{"compound": "orthorhombic lanthanum metaphosphate", "space_group": "C222_1", "method": "r2SCAN+rVV10", "depth of the self-trapped hole's level [eV]": 2.68, "hole self-trapping energy [eV]": 1.064}
{"compound": "tetragonal VZn2Al", "space_group": "P4/mmm", "method": "r2SCAN meta-GGA", "bulk modulus [GPa]": 104}
{"compound": "silicon-nitrogen-oxygen-hydrogen glass (64 at.% Si, 21 at.% N, 7 at.% O and 8 at.% H, 2.140 g/cm3)", "method": "r2SCAN+rVV10", "remark": "a learned potential made the glass", "pressure [GPa]": -3.0}
{"compound": "Bi2Ti4O11", "space_group": "C2/c", "method": "r2SCAN meta-GGA", "mean longitudinal polar phonon [meV]": 76}
{"compound": "orthorhombic Cd2BeO3", "space_group": "Cmc2_1", "system": "point defect In_Cd", "method": "HSE06 hybrid DFT", "remark": "further charges may be stable", "transition level above valence band (+1/0) [eV]": 2.12, "transition level below conduction band (+1/0) [eV]": 0.03}
{"compound": "triclinic CuFeCl3Br", "space_group": "P1", "system": "point defect Mn_Fe, 1 out of 4", "method": "TPSSh", "computed widest gap near the Fermi level [eV]": 0.748, "net spin moment of the cell [μB]": 1, "largest spin moment on one atom [μB]": 4.223}
{"compound": "rhombohedral Hf3TaC4", "space_group": "R-3m", "method": "r2SCAN meta-GGA", "plasma frequency [eV]": 4.90, "rms Fermi velocity [×10⁵ m/s]": 7.48, "resistivity times mean free path [×10⁻¹⁶ Ω m²]": 15.6, "lowest plasma frequency [eV]": 4.60, "highest plasma frequency [eV]": 5.04, "resistivity times mean free path along best axis [×10⁻¹⁶ Ω m²]": 14.6}
{"compound": "tetragonal LaRhIrAs2", "space_group": "P4/nmm", "method": "r2SCAN meta-GGA", "mean Bader basin volume (La) [Å³]": 20.5, "mean Bader basin volume (Rh) [Å³]": 18.7, "mean Bader basin volume (Ir) [Å³]": 20.5, "mean Bader basin volume (As) [Å³]": 17.1}
{"compound": "triclinic LiVHP2O7", "space_group": "P-1", "method": "r2SCAN+U", "net magnetic moment [μB/atom]": 0.00}
{"compound": "Rb2CdGeO4", "space_group": "I-4", "method": "DFT (PBEsol)", "mean electron effective mass [m_e]": 0.37}
{"compound": "MgCd2ZnO4", "space_group": "R3m", "method": "MACE-MPA-0 (machine-learned potential)", "formation energy [eV/atom]": -1.61}
{"compound": "EuHf(PO4)2", "space_group": "C2/m", "system": "151Eu Mössbauer spectrum", "method": "r2SCAN meta-GGA", "isomer shift against EuF3 (Eu) [mm/s]": -15.6, "quadrupole coupling (Eu) [mm/s]": -16.03, "field gradient Vzz (Eu) [×10²¹ V/m²]": -12.8, "field gradient's asymmetry (Eu)": 0.80}
{"compound": "triclinic C9H16B9NO", "space_group": "P-1", "method": "r2SCAN+SOC", "valence spin splitting [meV]": 0.00, "valence spin splitting coefficient α [eV Å]": 0.00, "conduction spin splitting [meV]": 0.00, "conduction spin splitting coefficient α [eV Å]": 0.00}
{"compound": "orthorhombic WFeB3", "space_group": "Cmcm", "method": "r2SCAN meta-GGA", "states at Fermi level with spin-orbit coupling [per eV per atom]": 0.34, "cohesive energy with spin-orbit coupling [eV/atom]": 6.33}
{"compound": "triclinic Au5Ga2Sb2", "space_group": "P-1", "method": "r2SCAN meta-GGA", "electrons per atom (filled shells, Sb 5s)": 1.8, "band centre from the Fermi level (filled shells, Sb 5s) [eV]": -9.26, "electrons per atom (filled shells, Sb 5p)": 3.4, "band centre from the Fermi level (filled shells, Sb 5p) [eV]": -3.59}
{"compound": "rhombohedral In2ZrI6", "space_group": "R-3", "method": "r2SCAN+rVV10", "formation energy [eV/atom]": -0.83}
{"compound": "LiMgMoF6", "space_group": "P-31c", "method": "HSE06 hybrid DFT", "computed least direct gap [eV]": 4.64}
{"compound": "zincite (zinc oxide)", "system": "Zn_i-N_O complex", "method": "HSE06 hybrid DFT", "transition level above valence band (+2/+1) [eV]": 0.12, "transition level below conduction band (+2/+1) [eV]": 2.41}
{"compound": "LaVO4(001) covered by Sc3InN(100)", "method": "r2SCAN+rVV10", "remark": "this method failed a lab check: work of separation", "work of separation [J/m²]": 2.52}
{"compound": "tetragonal TaW6Mo", "space_group": "P4/mmm", "system": "neutral point defect Mo_W (site 3 of 3), 32-atom cell, chemical potentials of the pure elements", "method": "DFT (PBEsol)", "formation energy [eV]": -0.03}
{"compound": "orthorhombic La4Ga6O15", "space_group": "Ima2", "method": "r2SCAN meta-GGA", "bulk over shear modulus": 2.57, "longitudinal sound speed [km/s]": 5.77, "transverse sound speed [km/s]": 2.92, "mean sound speed [km/s]": 3.27, "Debye temperature [K]": 409, "minimum lattice thermal conductivity [W/(m K)]": 1.1}
{"compound": "Nowotny–Juza lithium zinc phosphide", "method": "AFQMC on cohesion (with the RPA's size correction)", "cohesive energy by AFQMC [eV per atom]": 2.83, "share of the cohesive energy that comes from correlation [%]": 46}
{"compound": "LiYbF4", "space_group": "I41/a", "method": "r2SCAN meta-GGA", "shear modulus [GPa]": 35.0, "Young's modulus [GPa]": 93.0, "Poisson ratio": 0.33, "density [g/cm³]": 6.15, "hydrostatic bulk modulus [GPa]": 90.3, "universal anisotropy index": 1.2, "experimental value": "density 6.08 g/cm³ (scheelite, single crystal, X-ray diffraction)"}
{"compound": "PrHg(111)/PtS2(0001) interface", "method": "r2SCAN+rVV10 with HSE06 band edges", "remark": "this method failed a lab check: a barrier's change between two metals on one substrate; 4f levels left out", "electron barrier [eV]": 0.63, "hole barrier [eV]": 0.57}
{"compound": "C8H6Br2Cl2CuN4", "space_group": "P21/c", "method": "r2SCAN+rVV10", "electrons per atom (filled shells, Cu 3d)": 9.4, "band centre from the valence band top (filled shells, Cu 3d) [eV]": -2.34, "electrons per atom (filled shells, C 2p)": 2.4, "band centre from the valence band top (filled shells, C 2p) [eV]": -5.94, "electrons per atom (filled shells, N 2p)": 3.4, "band centre from the valence band top (filled shells, N 2p) [eV]": -5.13}
{"compound": "monoclinic OsBr2Cl8", "space_group": "C2/m", "method": "r2SCAN+rVV10", "mean Bader basin volume (Os) [Å³]": 12.8, "mean Bader basin volume (Br) [Å³]": 30.8, "mean Bader basin volume (Cl) [Å³]": 27.1}
{"compound": "orthorhombic Ag2SnTe3(101)", "space_group": "Imm2", "system": "terminated by 3 Te, with Sn beneath", "method": "r2SCAN+rVV10", "work function [eV]": 5.75}
{"compound": "monoclinic Ca3Al2As4", "space_group": "C2/c", "system": "point defect Al_i, at the chemical potential limit most favorable to the defect", "method": "r2SCAN with HSE06 band edges", "formation energy with Fermi level at valence band top (charge +3) [eV]": 0.36, "formation energy with Fermi level at valence band top (charge +2) [eV]": 1.02, "formation energy with Fermi level at valence band top (charge +1) [eV]": 1.94, "formation energy with Fermi level at valence band top (charge 0) [eV]": 3.10, "formation energy with Fermi level at valence band top (charge -1) [eV]": 4.38}
{"compound": "monoclinic LiCu5Br12", "space_group": "C2/m", "method": "r2SCAN+rVV10", "energy above hull [meV/atom]": 21, "cohesive energy [eV/atom]": 2.75, "density [g/cm³]": 4.73}
{"compound": "rock salt zinc sulphide", "space_group": "Fm-3m", "system": "without spin polarization", "method": "r2SCAN+rVV10", "formation energy [eV/atom]": -0.69, "experimental value": "ZnS (sphalerite, F-43m): formation enthalpy -1.068 eV/atom (298 K)"}
{"compound": "tetragonal STO", "space_group": "P4mm", "system": "point defect Vac_Ti, at the chemical potential limit most favorable to the defect", "method": "r2SCAN with HSE06 band edges", "remark": "further charges may be stable; By its imaginary polar vibration the perfect crystal would distort at 0 K, and these numbers are for the undistorted form", "formation energy with Fermi level at valence band top (charge +2) [eV]": 3.46, "formation energy with Fermi level at valence band top (charge +1) [eV]": 4.30, "formation energy with Fermi level at valence band top (charge 0) [eV]": 5.32, "formation energy with Fermi level at valence band top (charge -1) [eV]": 6.60, "formation energy with Fermi level at valence band top (charge -2) [eV]": 8.18, "formation energy with Fermi level at valence band top (charge -4) [eV]": 9.33}
{"compound": "monoclinic Ba6ZnRu2O12", "space_group": "C2/m", "method": "r2SCAN meta-GGA", "mean phonon frequency (Ba) [cm-1]": 108, "mean phonon frequency (Zn) [cm-1]": 167, "mean phonon frequency (Ru) [cm-1]": 258, "mean phonon frequency (O) [cm-1]": 361}